DFT results

With r²SCAN with HSE06 band edges, we obtain for N on O's site in tetragonal zircon BiVO4 (I41/amd) (in the growth that favours it most) a formation energy E_f of the defect with charge +1 for a Fermi level at the top of the valence band of 2.81 eV, a formation energy E_f of the defect with charge 0 for a Fermi level at the top of the valence band of 3.53 eV and a formation energy E_f of the defect with charge -1 for a Fermi level at the top of the valence band of 4.71 eV.

Calculations on Ta2FeB2 (P4/mbm, No. 127) with r2SCAN yield a ⟨V_Bader⟩(Ta) of 12.3 Å³, a ⟨V_Bader⟩(Fe) of 11.6 Å³ and a ⟨V_Bader⟩(B) of 10.0 Å³.

With rev-vdW-DF2, we obtain for the point defect Re_{Ta}[0] (site 2 of 2) in Ta3ReSe8 (Imm2, No. 44) (relative to the pure elements, supercell of 24 atoms) (remark: doubtful: it includes the strain energy of another functional's geometry) a formation energy of 0.95 eV.

Calculations on SrAg2SnSe2S2 (C2, No. 5) with r²SCAN+rVV10 yield an electron effective mass along the b axis of 0.20 m₀, an electron effective mass along [001] of 0.31 m₀ and an electron effective mass perpendicular to the bc plane of 0.45 m₀.

With r2SCAN, we obtain for Cu4GaGe (Imma) an absorptive part of the interband relative permittivity at 3 eV of 16 and an absorptive part of the interband relative permittivity at 5 eV of 7.5.

Experiment gives CdTe (F-43m) a band gap of 1.5 eV (bulk). With HSE06+D3, we obtain for sphalerite-type CdTe a calculated band-gap energy of 1.69 eV.

With r²SCAN+rVV10, we obtain for the point defect V_{O}[0] in α-MoO3 (Wyckoff position 4c at (0.09, 0.25, 0.52), O-rich limit) a net moment change of 0.0 μB.

Calculations on YMg3Ni8 (R3m, No. 160) with r2SCAN (remark: metallic, and in good metals electrons carry most of the heat) yield a Pugh ratio (K/G) of 2.16, a longitudinal sound velocity v_L of 5.79 km s⁻¹, a S-wave velocity V_S of 3.10 km s⁻¹, an average acoustic velocity of 3.46 km s⁻¹, a Debye temperature of 433 K and a minimal lattice thermal conductivity (k_min) of 1.2 W/(m·K).

Calculations on Sr2Sb (I4/mmm, No. 139) with r²SCAN+rVV10 yield a CIE 1976 lightness of 63, a CIELAB red-green coordinate a* of -1, a yellowness (b*) of -13 and a chroma C* of 13.

With r2SCAN, we obtain for Y3Mg3PtAl2 (P-62m, No. 189) a principal component of the electric field gradient at the aluminum site of -1.23 ×10²¹ V/m², a η of the EFG at Al of 0.00, an Al quadrupolar coupling constant C_Q (absolute value) of 4.36 MHz and an Al NQR frequency ν_NQR (highest line) of 1.31 MHz.

With DD-RSH-CAM, we obtain for the point defect H_{i} in brannerite-type ZnV2O6 a (+1/0) CTL above the VBM of 2.10 eV and a (+1/0) CTL below the CBM of 2.77 eV.

Calculations on Ba3AsN (P63/mmc) with r²SCAN with spin–orbit coupling (remark: The undoped crystal's own electrons and holes change the coefficient by 10 μV/K or more up to 10¹⁸ per cm³ at 900 K, and the second set's often at heavier doping and lower temperature too. Those values hang on the gap, and on giving electrons and holes the same relaxation time. r2SCAN usually makes a gap too narrow. HSE06 gives these bands a gap of 1.40 eV) yield a thermopower S (undoped, T = 600 K) of -3 μV/K and a thermopower S (undoped, T = 900 K) of -90 μV/K.

Calculations on MnSc on amorphous Al2O3 with r2SCAN (remark: a learned potential made the glass) yield a Φ_m,vac (separated metal slab) of 3.003 eV and an unrelaxed interfacial separation energy per unit area of 3.100 J/m2.

With r²SCAN+rVV10, we obtain for Ca2BrClF2 (P4mm, No. 99) (at a temperature of 300 K) a wavenumber below which vibrational modes carry 50% of the heat current of 75 1/cm and a wavenumber below which vibrational modes carry 90% of the heat current of 246 1/cm.

With HSE06, we obtain for W3MoSe4S4 (P3m1, No. 156) a calculated band-gap energy of 1.21 eV.

Calculations on BaMn2As2 (I4/mmm, No. 139) with r2SCAN yield an electron DOS effective mass of 0.64 m₀, an electron effective density of states (Nc) at 300 K of 1.3e+19 cm⁻³, a CB1–CB2 separation within the CBM spin channel of 0.05 eV, a hole effective mass m_h* of 0.95 m₀, a hole DOS mass m_dh of 1.7 m₀ and a hole effective density of states (Nv) at 300 K of 5.5e+19 cm⁻³.

Calculations on Ni9Ga2Te (P4/mmm, No. 123) with r2SCAN yield a heat of formation of -0.16 eV/atom.

With r²SCAN+rVV10 and r²SCAN, we obtain for AgInSnTe4 (I-4, No. 82) a position of the strongest Raman peak of 122 1/cm, a percentage of the total Raman spectral area in the strongest line of 29, a scattering efficiency of the strongest Raman line of 32000 ×10⁻⁹ per cm per sr, a combined scattering efficiency of all Raman-active modes of 110000 ×10⁻⁹ per cm per sr and an average electronic dielectric constant of 10.61.

Calculations on the point defect Dy_{Sr} in SrMg2Bi2 (P-3m1, No. 164) (in the growth environment that most promotes this defect) with r²SCAN+rVV10 with HSE06 band edges yield a formation energy with the Fermi level at midgap of 0.18 eV.

With HISS, we obtain for Al5P4Sb (I-4m2, No. 119) a calculated direct band gap of 1.809 eV.

Calculations on Ba2Sr2NiCu4Ga (P21/m) with r2SCAN yield a heat of formation of -0.08 eV/atom.

With PBEsol, we obtain for Ta4Ir5P5 (I-4, No. 82) (P = 4 GPa) a directional harmonic mean hole mass ⟨1/m_h*⟩⁻¹ of 2.151 m₀.

Calculations on RhPdZn2 (P4/mmm, No. 123) with r2SCAN yield an elastic constant C11 of 293 GPa, an elastic constant C12 of 99.7 GPa, an elastic constant C13 of 148 GPa, an elastic constant C33 of 241 GPa, an elastic constant C44 of 99.8 GPa and an elastic constant C66 of 56.7 GPa.

Calculations on Hf2MoIr (Fm-3m, No. 225) with r2SCAN yield a heat of formation of -0.64 eV/atom.